Q: What does DFT (PBEsol) give for O6 Pb2 Sb1 V1 in No. 123?
A: The conventional cell volume is 127.0 Å³ and the number of formula units Z is 1.

Q: What does r2SCAN meta-GGA give for In2Al2PSbAs2 in Pm?
A: The unit cell volume is 210.8 Å³ and the number of atoms in the cell is 8.

Task: estimate the r2SCAN meta-GGA result for epsilon-CoSi.
Answer: cell volume V (Z = 4) 84.08 Å³ and volume per atom 10.51 Å³

Q: What does PET-OMat-S (machine-learned potential) give for WZr4TiN6 in P4mm?
A: The unit cell volume (Z = 1) is 137.5 Å³ and the volume per atom is 11.46 Å³.

Q: What does r2SCAN meta-GGA give for the calcium magnesium arsenide CaMg₅As₄ in No. 164?
A: The unit cell volume (Z = 1) is 222.3 Å³.

Q: What does DFT (PBEsol) give for K2AgF3 in Immm?
A: The unit cell volume is 205.1 Å³ and the number of atoms in the cell is 12.

Q: What does r2SCANh give for Li2AgAuS2 in C2/m?
A: The cell volume (12 atoms) is 233.5 Å³.

Q: What does r2SCAN+U give for CoMnFeO4 in Pnma?
A: The conventional cell volume is 301.8 Å³ and the number of formula units Z is 4.

Task: estimate the r2SCAN meta-GGA result for the molybdenum manganese gallium carbide MoMn₃Ga₂C₂ in No. 156.
Answer: cell volume V 94.56 Å³, number of formula units Z 1 and volume per atom 11.82 Å³

Task: estimate the DFT-LDA result for Fe2PtAlC in P4/mmm (remark: doubtful).
Answer: cell volume 55.40 Å³ and number of atoms in the cell 5

Q: What does r2SCAN meta-GGA give for Ni2Rh in Cmcm?
A: The volume of the unit cell (12 atoms) is 142.3 Å³ and the volume per atom is 11.86 Å³.

Task: estimate the PET-MAD-S 1.6 (machine-learned potential) result for CdBe2S3 in Cc.
Answer: cell volume (24 atoms) 418.0 Å³

Task: estimate the AM05 result for Ag2 O6 Sb1 Ta1 in No. 148.
Answer: volume of the unit cell (hexagonal axes, 30 atoms) 363.3 Å³

Task: estimate the DFT (PBE) result for Hg2 Se1 Te1 in No. 156 (remark: doubtful).
Answer: unit cell volume 135.2 Å³, number of formula units Z 1 and volume per atom 33.80 Å³

Q: What does r2SCAN meta-GGA give for MnCrPt₆ intermetallic in No. 123?
A: The unit cell volume is 118.9 Å³ and the number of formula units Z is 1.

Task: estimate the r2SCAN meta-GGA result for Li₃LaBi₂ intermetallic in No. 164.
Answer: volume of the conventional unit cell 147.7 Å³ and number of atoms in the cell 6

Q: What does EAM (force field) give for NiPtAg₆Cu₈ intermetallic in No. 6?
A: The conventional cell volume is 226.5 Å³ and the number of atoms in the cell is 16.

Task: estimate the r2SCAN meta-GGA result for As7 C8 Mn1 Ti16 in No. 187.
Answer: unit cell volume 426.6 Å³ and number of formula units Z 1

Task: estimate the PET-OMAD-S (machine-learned potential) result for Ba₂SrHg₃ intermetallic in No. 164.
Answer: unit-cell volume (6 atoms) 197.7 Å³

Task: estimate the r2SCAN meta-GGA result for the barium cadmium oxide Ba₃CdO₄ in No. 38.
Answer: conventional cell volume (Z = 2) 321.5 Å³

Task: estimate the r2SCAN meta-GGA result for Th3AsN3 in R-3.
Answer: unit cell volume (hexagonal axes) 914.3 Å³ and number of atoms in the cell 42

Q: What does r2SCAN+rVV10 give for Ge2 Li2 O5 in No. 37?
A: The cell volume V (36 atoms) is 445.3 Å³.

Q: What does MACE-MPA-0 (machine-learned potential) give for the tantalum vanadium cobalt germanide TaV₃Co₄Ge₄ in No. 6?
A: The unit cell volume is 159.4 Å³ and the number of atoms in the cell is 12.

Q: What does MACE-MPA-0 (machine-learned potential) give for the lead hafnium oxide Pb₄Hf₃O₁₀ in No. 139?
A: The unit cell volume is 509.4 Å³ and the number of atoms in the cell is 34.